Calculations on Sc₃Sb₂Te (C2/c, #15) with DFT (r2SCAN) yield a unit cell volume (Z = 4) of 613.4 Å³.

Calculations on GaSbSSe₂ (P3m1, #156) with optPBE-vdW yield a conventional cell volume of 124.3 Å³ and a number of atoms in the cell of 5.

Calculations on LiAlSi₄O₁₀ petalite with DFT (r2SCAN) yield a unit-cell volume (32 atoms) of 427.5 Å³ and a volume per atom of 13.36 Å³.

Calculations on VW (P4/nmm, #129) with revTPSS yield a volume of the conventional unit cell of 57.57 Å³ and a number of formula units Z of 2.

With hybrid DFT (HSE06), we obtain for Hf2MoO6 (Pbcn) a unit cell volume of 431.3 Å³ and a number of formula units Z of 4.

With DFT (r2SCAN), we obtain for K₂UW₂O₁₀ (Pnma, #62) a cell volume (60 atoms) of 933.0 Å³ and a volume per atom of 15.55 Å³.

Calculations on Cr₃Si₄O₁₂ (P1, #1) with r2SCAN+U+rVV10 yield a volume of the conventional unit cell (Z = 1) of 222.9 Å³.

Calculations on Ba₂ZrHfO₆ (P4/mmm, #123) with SevenNet-0 (machine-learned potential) yield a cell volume of 151.2 Å³, a number of atoms in the cell of 10 and a volume per atom of 15.12 Å³.

With PET-OMAD-S (machine-learned potential), we obtain for KCNSe (Pbcm, #57) a unit-cell volume of 354.0 Å³, a number of formula units Z of 4 and a volume per atom of 22.13 Å³.

With MACE-MPA-0 (machine-learned potential), we obtain for Ni (nickel) (I4/mmm, #139) a unit cell volume (2 atoms) of 21.83 Å³ and a volume per atom of 10.92 Å³.

Calculations on BaSrCe₂O₆ (P2₁/m, #11) with DFT (r2SCAN) yield a cell volume of 331.6 Å³ and a number of atoms in the cell of 20.

With DFT (r2SCAN), we obtain for CsPt₄O₈ (R3̄m, #166) a unit cell volume (hexagonal axes) of 724.2 Å³ and a number of atoms in the cell of 39.

Calculations on CdZn2S2Se (I-4m2) with MS0 yield a cell volume V (12 atoms) of 271.7 Å³.

With DFT (r2SCAN), we obtain for SiF₄ (tetrafluorosilane) (I4̄3m, #217) a volume of the conventional unit cell of 154.6 Å³, a number of atoms in the cell of 10 and a volume per atom of 15.46 Å³.

Calculations on 4H-SiC (P63mc) with SCAN yield a volume of the conventional unit cell (8 atoms) of 82.92 Å³ and a volume per atom of 10.36 Å³.

Calculations on HfS2 (Pbcn) with Hartree-Fock+SOC yield a cell volume (Z = 4) of 285.0 Å³.